DFT results

compound  space group  system  functional  result  experiment
Bi2Te2Se (0001) [R-3m]/Ga4GeO8 (20-1) [C2/m]  -  -  r²SCAN+rVV10 with HSE06 band edges  valence band offset of the film with respect to the substrate 4.18 eV  -
ordered Ta2.5Nb0.5Ru2  C2/m  -  r2SCAN meta-GGA  reflectance (λ = 450 nm) 59 %; reflectance (λ = 550 nm) 60 %; reflectance (λ = 633 nm) 60 %; reflectance (λ = 650 nm) 60 %  -
SiO2  P1  -  MACE-MPA-0 (machine-learned potential)  ΔEf -2.9 eV atom⁻¹  SiO2 (chalcedony, P3121): formation enthalpy = -909.11 kJ/mol (298.15 K)
MnCrVNb  F-43m  -  r2SCAN meta-GGA  magnetic moment 0.2 μ_B/atom  -
Mg2Ni4SnSb  P4/mmm  -  r2SCAN meta-GGA  crystallographic density Dx 7.63 g cm⁻³; cohesion energy 3.70 eV atom⁻¹; DOS at the Fermi level 0.437 per eV per atom  -
RhBaF5  P212121  at a temperature of 600 K  r2SCAN meta-GGA  wavenumber below which modes carry 50% of the heat in a polycrystal with 100 nm grains 43 cm-1; wavenumber below which modes carry 90% of the heat in a polycrystal with 100 nm grains 125 cm-1  -
C26H20N2O4S4  P-1  -  r2SCAN meta-GGA  r2SCAN band gap without spin-orbit coupling 1.22 eV  -
Al2GaSb3  P3m1  P3m1 ordering, 33% unlike pairs  DFT (PBEsol)  energy relative to the P63mc ordering -0.079 meV/atom  -
AuTi3Sb5  C2/m  -  r²SCAN+rVV10  ΔEf -0.4 eV atom⁻¹  -
AuYS2  P63/mmc  -  r²SCAN+SOC  energy separation of the spin-split valence bands 0.00 meV; valence-band spin-splitting coefficient α 0.00 eV Å; spin-orbit-induced spin splitting in the conduction band 0.00 meV; conduction-band spin-splitting constant α 0.00 eV Å  -
Ni14WNb  P4/mmm  -  r2SCAN meta-GGA  atomization energy per atom with SOC 4.92 eV atom⁻¹  -
V2MnSbO8  Cmmm  -  r²SCAN+U  Curie temperature (Tc) 252 K; mean-field ordering temperature 374 K; Weiss constant θ 244 K; magnon bandwidth W 212 meV; spin-wave stiffness 157 meV Å²; exchange stiffness constant Aex 3.1 pJ/m  -
skippenite (Bi2Se2Te)  R-3m  substitutional Ag impurity at the Bi site, substitution level 1/14  PET-OMat-S+D3(BJ) (machine-learned potential)  substitutional energy 1.3 eV  -
YSrLiSe3  C2/m  -  r²SCAN+rVV10  mh* at 9° from [101] 0.37 m_e; effective mass of holes at 23° to the c-axis 1.6 m_e; hole effective mass along [010] 3.7 m_e  -
Ti5BSb3  P63/mcm  -  r2SCAN meta-GGA  titanium 3d occupation number per atom 3.1; occupied Ti 3d band centre relative to EF -2.04 eV; boron 2p occupation number per atom 2.5; occupied B 2p band centre relative to EF -2.93 eV; antimony 5s occupation number per atom 1.5; occupied Sb 5s band centre relative to EF -10.72 eV  -
Rb2Ir2PtGe3  Cmcm  -  r2SCAN meta-GGA  magnetic moment 0.0 μ_B/atom  -